{"compound": "BaSiO3", "space_group": "C2/c", "system": "holes", "method": "HSE06 + SOC", "remark": "The holes are so heavy that they may hop rather than move in bands, which the calculation assumes", "Seebeck coefficient at 900 K (doping 1e+18 per cm³) [μV/K]": 832, "Seebeck coefficient at 900 K (doping 1e+19 per cm³) [μV/K]": 634, "Seebeck coefficient at 900 K (doping 1e+20 per cm³) [μV/K]": 436, "Seebeck coefficient at 900 K (doping 1e+21 per cm³) [μV/K]": 240}
{"compound": "AgMgAlF6", "space_group": "P-31c", "system": "electrons", "method": "HSE06 + SOC", "Seebeck coefficient at 900 K (doping 1e+18 per cm³) [μV/K]": -570, "Seebeck coefficient at 900 K (doping 1e+19 per cm³) [μV/K]": -373, "Seebeck coefficient at 900 K (doping 1e+20 per cm³) [μV/K]": -188}
{"compound": "hexagonal Zr2N2Se", "space_group": "P6_3/mmc, #194", "system": "positive charge carriers (holes)", "method": "r²SCAN + SOC", "remark": "The undoped crystal's own electrons and holes change the coefficient by 10 μV/K or more up to 10¹⁸ per cm³ at 600 K and up to 10¹⁹ at 900 K, and the second set's often at heavier doping and lower temperature too. Those values hang on the gap, and on giving electrons and holes the same relaxation time. r2SCAN usually makes a gap too narrow", "Seebeck coefficient at 900 K (doping 1e+19 per cm³) [μV/K]": 388, "Seebeck coefficient at 900 K (doping 1e+20 per cm³) [μV/K]": 232, "Seebeck coefficient at 900 K (doping 1e+21 per cm³) [μV/K]": 102}
{"compound": "orthorhombic CuGeIrS4", "space_group": "Imma, #74", "system": "positive charge carriers (holes)", "method": "r²SCAN + SOC", "remark": "The undoped crystal's own electrons and holes change the coefficient by 10 μV/K or more up to 10¹⁹ per cm³ at 900 K, and the second set's often at heavier doping and lower temperature too. Those values, of which some even have their sign reversed, hang on the gap, and on giving electrons and holes the same relaxation time. r2SCAN usually makes a gap too narrow. HSE06 gives these bands a gap of 1.37 eV", "Seebeck coefficient at 900 K (doping 1e+18 per cm³) [μV/K]": -36, "Seebeck coefficient at 900 K (doping 1e+19 per cm³) [μV/K]": 500, "Seebeck coefficient at 900 K (doping 1e+20 per cm³) [μV/K]": 363, "Seebeck coefficient at 900 K (doping 1e+21 per cm³) [μV/K]": 182}
{"compound": "orthorhombic NbLa3O7", "space_group": "Pnma, #62", "system": "electrons as charge carriers", "method": "HSE06 + SOC", "Seebeck coefficient at 900 K (doping 1e+18 per cm³) [μV/K]": -764, "Seebeck coefficient at 900 K (doping 1e+19 per cm³) [μV/K]": -566, "Seebeck coefficient at 900 K (doping 1e+20 per cm³) [μV/K]": -368, "Seebeck coefficient at 900 K (doping 1e+21 per cm³) [μV/K]": -173}
{"compound": "scheelite-type MoCaO4", "system": "positive charge carriers (holes)", "method": "HSE06 + SOC", "Seebeck coefficient at 900 K (doping 1e+18 per cm³) [μV/K]": 849, "Seebeck coefficient at 900 K (doping 1e+19 per cm³) [μV/K]": 651, "Seebeck coefficient at 900 K (doping 1e+20 per cm³) [μV/K]": 452, "Seebeck coefficient at 900 K (doping 1e+21 per cm³) [μV/K]": 254}
{"compound": "triclinic W2Li2O7", "space_group": "P-1, #2", "system": "electrons as charge carriers", "method": "r²SCAN + SOC", "remark": "The electrons are so heavy that they may hop rather than move in bands, which the calculation assumes", "Seebeck coefficient at 900 K (doping 1e+18 per cm³) [μV/K]": -786, "Seebeck coefficient at 900 K (doping 1e+19 per cm³) [μV/K]": -588, "Seebeck coefficient at 900 K (doping 1e+20 per cm³) [μV/K]": -389, "Seebeck coefficient at 900 K (doping 1e+21 per cm³) [μV/K]": -188}
{"compound": "orthorhombic Sr3As4", "space_group": "Fdd2, #43", "system": "positive charge carriers (holes)", "method": "HSE06 + SOC", "Seebeck coefficient at 900 K (doping 1e+18 per cm³) [μV/K]": 576, "Seebeck coefficient at 900 K (doping 1e+19 per cm³) [μV/K]": 532, "Seebeck coefficient at 900 K (doping 1e+20 per cm³) [μV/K]": 336, "Seebeck coefficient at 900 K (doping 1e+21 per cm³) [μV/K]": 149}
{"compound": "antarcticite (CaCl2·6H2O)", "system": "electrons as charge carriers", "method": "r²SCAN + SOC", "Seebeck coefficient at 900 K (doping 1e+18 per cm³) [μV/K]": -538, "Seebeck coefficient at 900 K (doping 1e+19 per cm³) [μV/K]": -342, "Seebeck coefficient at 900 K (doping 1e+20 per cm³) [μV/K]": -159}
{"compound": "tetragonal WLa3N5", "space_group": "I4/mcm, #140", "system": "positive charge carriers (holes)", "method": "HSE06 + SOC", "Seebeck coefficient at 900 K (doping 1e+18 per cm³) [μV/K]": 779, "Seebeck coefficient at 900 K (doping 1e+19 per cm³) [μV/K]": 582, "Seebeck coefficient at 900 K (doping 1e+20 per cm³) [μV/K]": 384, "Seebeck coefficient at 900 K (doping 1e+21 per cm³) [μV/K]": 187}
{"compound": "monoclinic SnAg2SrSe2S2", "space_group": "C2, #5", "system": "positive charge carriers (holes)", "method": "HSE06 + SOC", "Seebeck coefficient at 900 K (doping 1e+18 per cm³) [μV/K]": 496, "Seebeck coefficient at 900 K (doping 1e+19 per cm³) [μV/K]": 330, "Seebeck coefficient at 900 K (doping 1e+20 per cm³) [μV/K]": 152}
{"compound": "tetragonal Al4GaAgS8", "space_group": "P-42m, #111", "system": "positive charge carriers (holes)", "method": "r²SCAN + SOC", "Seebeck coefficient at 900 K (doping 1e+18 per cm³) [μV/K]": 753, "Seebeck coefficient at 900 K (doping 1e+19 per cm³) [μV/K]": 554, "Seebeck coefficient at 900 K (doping 1e+20 per cm³) [μV/K]": 356, "Seebeck coefficient at 900 K (doping 1e+21 per cm³) [μV/K]": 159}
{"compound": "monoclinic Zn2HgSe3", "space_group": "Cc, #9", "system": "electrons as charge carriers", "method": "r²SCAN + SOC", "Seebeck coefficient at 900 K (doping 1e+18 per cm³) [μV/K]": -330, "Seebeck coefficient at 900 K (doping 1e+19 per cm³) [μV/K]": -159}
{"compound": "Ba3CaTa2O9", "space_group": "P-3m1", "system": "electrons", "method": "r²SCAN + SOC", "Seebeck coefficient at 900 K (doping 1e+18 per cm³) [μV/K]": -725, "Seebeck coefficient at 900 K (doping 1e+19 per cm³) [μV/K]": -528, "Seebeck coefficient at 900 K (doping 1e+20 per cm³) [μV/K]": -336, "Seebeck coefficient at 900 K (doping 1e+21 per cm³) [μV/K]": -163}
{"compound": "monoclinic GeSi2S6", "space_group": "C2/c, #15", "system": "positive charge carriers (holes)", "method": "r²SCAN + SOC", "Seebeck coefficient at 900 K (doping 1e+18 per cm³) [μV/K]": 696, "Seebeck coefficient at 900 K (doping 1e+19 per cm³) [μV/K]": 498, "Seebeck coefficient at 900 K (doping 1e+20 per cm³) [μV/K]": 303, "Seebeck coefficient at 900 K (doping 1e+21 per cm³) [μV/K]": 122}
{"compound": "Ba3Ti3O6(BO3)2", "space_group": "P-62m", "system": "holes", "method": "r²SCAN + SOC", "remark": "The holes are so heavy that they may hop rather than move in bands, which the calculation assumes", "Seebeck coefficient at 900 K (doping 1e+18 per cm³) [μV/K]": 845, "Seebeck coefficient at 900 K (doping 1e+19 per cm³) [μV/K]": 646, "Seebeck coefficient at 900 K (doping 1e+20 per cm³) [μV/K]": 448, "Seebeck coefficient at 900 K (doping 1e+21 per cm³) [μV/K]": 248}
{"compound": "hexagonal Ba3BO3P", "space_group": "P6_3/mmc, #194", "system": "positive charge carriers (holes)", "method": "r²SCAN + SOC", "Seebeck coefficient at 900 K (doping 1e+18 per cm³) [μV/K]": 714, "Seebeck coefficient at 900 K (doping 1e+19 per cm³) [μV/K]": 516, "Seebeck coefficient at 900 K (doping 1e+20 per cm³) [μV/K]": 316}
{"compound": "orthorhombic ZnF2", "space_group": "Pbcn, #60", "system": "electrons as charge carriers", "method": "r²SCAN + SOC", "Seebeck coefficient at 900 K (doping 1e+18 per cm³) [μV/K]": -532, "Seebeck coefficient at 900 K (doping 1e+19 per cm³) [μV/K]": -336, "Seebeck coefficient at 900 K (doping 1e+20 per cm³) [μV/K]": -154}
{"compound": "tetragonal MgCu2GeSe4", "space_group": "I-42m, #121", "system": "electrons as charge carriers", "method": "r²SCAN + SOC", "remark": "The undoped crystal's own electrons and holes change the coefficient by 10 μV/K or more up to 10¹⁸ per cm³ at 600 K and up to 10¹⁹ at 900 K, and the second set's often at heavier doping and lower temperature too. Those values hang on the gap, and on giving electrons and holes the same relaxation time. r2SCAN usually makes a gap too narrow. HSE06 gives these bands a gap of 1.15 eV", "Seebeck coefficient at 900 K (doping 1e+18 per cm³) [μV/K]": -182, "Seebeck coefficient at 900 K (doping 1e+19 per cm³) [μV/K]": -230, "Seebeck coefficient at 900 K (doping 1e+20 per cm³) [μV/K]": -156}
{"compound": "CuPt-ordered AlGaAs2", "system": "electrons as charge carriers", "method": "r²SCAN + SOC", "Seebeck coefficient at 900 K (doping 1e+18 per cm³) [μV/K]": -440, "Seebeck coefficient at 900 K (doping 1e+19 per cm³) [μV/K]": -274, "Seebeck coefficient at 900 K (doping 1e+20 per cm³) [μV/K]": -193}
{"compound": "Li3As", "space_group": "P63/mmc", "system": "holes", "method": "r²SCAN + SOC", "remark": "The undoped crystal's own electrons and holes change the coefficient by 10 μV/K or more up to 10¹⁸ per cm³ at 900 K, and the second set's often at heavier doping and lower temperature too. Those values hang on the gap, and on giving electrons and holes the same relaxation time. r2SCAN usually makes a gap too narrow. HSE06 gives these bands a gap of 1.08 eV", "Seebeck coefficient at 900 K (doping 1e+18 per cm³) [μV/K]": 570, "Seebeck coefficient at 900 K (doping 1e+19 per cm³) [μV/K]": 471, "Seebeck coefficient at 900 K (doping 1e+20 per cm³) [μV/K]": 283, "Seebeck coefficient at 900 K (doping 1e+21 per cm³) [μV/K]": 127}
{"compound": "tetragonal PdCs3H5", "space_group": "P4/mbm, #127", "system": "electrons as charge carriers", "method": "r²SCAN + SOC", "Seebeck coefficient at 900 K (doping 1e+18 per cm³) [μV/K]": -712, "Seebeck coefficient at 900 K (doping 1e+19 per cm³) [μV/K]": -514, "Seebeck coefficient at 900 K (doping 1e+20 per cm³) [μV/K]": -318, "Seebeck coefficient at 900 K (doping 1e+21 per cm³) [μV/K]": -138}
{"compound": "orthorhombic LaInO3", "space_group": "Pnma", "system": "holes", "method": "r²SCAN + SOC", "Seebeck coefficient at 900 K (doping 1e+18 per cm³) [μV/K]": 821, "Seebeck coefficient at 900 K (doping 1e+19 per cm³) [μV/K]": 623, "Seebeck coefficient at 900 K (doping 1e+20 per cm³) [μV/K]": 425, "Seebeck coefficient at 900 K (doping 1e+21 per cm³) [μV/K]": 235}
{"compound": "1T-TiSe2", "space_group": "P-3m1", "system": "electrons", "method": "r²SCAN + SOC", "remark": "The undoped crystal's own electrons and holes change the coefficient by 10 μV/K or more up to 10²¹ per cm³ at 300 K, up to 10²¹ at 600 K and up to 10²¹ at 900 K, and the second set's often at heavier doping and lower temperature too. Those values hang on the overlap, and on giving electrons and holes the same relaxation time. r2SCAN can close a real gap. HSE06 gives these bands no gap", "Seebeck coefficient at 900 K (doping 1e+18 per cm³) [μV/K]": -16, "Seebeck coefficient at 900 K (doping 1e+19 per cm³) [μV/K]": -16, "Seebeck coefficient at 900 K (doping 1e+20 per cm³) [μV/K]": -21, "Seebeck coefficient at 900 K (doping 1e+21 per cm³) [μV/K]": -53}